Simulation summary

crystal; space group; theory; result
BaSrSe2O6; R-3, no. 148; HISS; bulk modulus B0 50 GPa
La4FeSb2Se10; Pbcm, no. 57; HSE06, corrected for spin-orbit coupling; calculated energy band gap 1.8 eV